Calculated properties

crystal  space group  theory  remark  result
NiHf2N2  P-3m1  r2SCAN  -  cell volume 71.35 Å³; number of atoms in the cell 5; volume per atom 14.27 Å³
Sr4Se3S  Pm-3m  SevenNet-l3i5+D3(BJ) (machine-learned potential)  -  cell volume 234.4 Å³; number of atoms in the cell 8
GeSiC2  P6_3mc  PET-MAD-S 1.6 (machine-learned potential)  -  cell volume (8 atoms) 89.13 Å³
GaSb  I-4m2  PET-OMat-S (machine-learned potential)  -  cell volume 96.97 Å³; number of formula units Z 2; volume per atom 24.24 Å³
Zn2AsI  R3m  PBE+D3(BJ)  -  cell volume (hexagonal axes) 323.2 Å³; number of atoms in the cell 12
TaW4  I4/m  PBEsol  -  cell volume (10 atoms) 160.1 Å³
Ba3HfSe5  P-1  r2SCAN  -  cell volume (Z = 6) 1719 Å³
IrSbTe  Pca2_1  PBEsol  -  cell volume 262.6 Å³; number of atoms in the cell 12; volume per atom 21.88 Å³
Pb2SSe  C2/m  r2SCAN+rVV10+SOC  -  cell volume 437.7 Å³; number of formula units Z 4
YScGeO5  C2/c  MACE-MPA-0 (machine-learned potential)  -  cell volume (32 atoms) 419.9 Å³
VTaC2  P4/mmm  r2SCAN+SOC  -  cell volume 40.66 Å³; number of formula units Z 1
Ru2Pt  Immm  SevenNet-l3i5 (machine-learned potential)  -  cell volume 87.24 Å³; number of atoms in the cell 6
Zr4NiGaN2  P-6m2  SOGGA  -  cell volume 120.2 Å³; number of formula units Z 1; volume per atom 15.03 Å³
LaLuBi2  P4/mmm  PET-OMat-S (machine-learned potential)  -  cell volume (Z = 1) 135.4 Å³
NaLiBr2  P4/mmm  LDA  -  cell volume 87.17 Å³; number of atoms in the cell 4; volume per atom 21.79 Å³
NaLiY2F8  Cmcm  r2SCAN+rVV10  -  cell volume (48 atoms) 599.0 Å³
ScAgTe2  P-42_1m  LDA  -  cell volume (Z = 2) 199.1 Å³
Ag3VS3Se  R3m  PET-OMAD-S+D3(BJ) (machine-learned potential)  -  cell volume (hexagonal axes) 578.6 Å³; number of formula units Z 3; volume per atom 24.11 Å³
InGa2Al2P5  R3m  r2SCAN  -  cell volume (hexagonal axes, 30 atoms) 642.7 Å³
SmMn2Ge2  I4/mmm  PBEsol  -  cell volume 168.0 Å³; number of atoms in the cell 10; volume per atom 16.80 Å³
Pb3ZrTi2O9  P4mm  PBEsol  -  cell volume (15 atoms) 196.8 Å³
Ba3CaSr4Cd8  R3m  PET-OMat-S (machine-learned potential)  doubtful: it relaxed to a cell whose proportions differ from the given one's by over 8%  cell volume (hexagonal axes, 48 atoms) 1929 Å³
Ni8In  I4/mmm  r2SCAN  -  cell volume (Z = 2) 206.3 Å³
Na4LiPa3S8  R-3m  r2SCAN  -  cell volume (hexagonal axes, Z = 3) 1097 Å³
Sr2CaUAs4  P2/m  r2SCAN+rVV10  -  cell volume 220.6 Å³; number of atoms in the cell 8; volume per atom 27.57 Å³
TaRh2Al3  P4/mmm  mBEEF  -  cell volume (Z = 1) 84.17 Å³; volume per atom 14.03 Å³
ZnTl2Se4  I-42m  r2SCAN  -  cell volume (14 atoms) 401.9 Å³; volume per atom 28.71 Å³
Mg3GaN  Pm-3m  r2SCAN  -  cell volume (5 atoms) 76.91 Å³
HgF  I4/mmm  r2SCAN+D3(BJ)  -  cell volume 144.2 Å³; number of atoms in the cell 8; volume per atom 18.03 Å³
Ni8Ag2Cu2Sn3Sb  I4/mmm  PET-OMat-S (machine-learned potential)  -  cell volume (Z = 2) 448.8 Å³
VS3  P2_1/m  r2SCAN+rVV10  -  cell volume 142.5 Å³; number of formula units Z 2
Sb4NI  P3m1  optB88-vdW  -  cell volume 338.1 Å³; number of formula units Z 2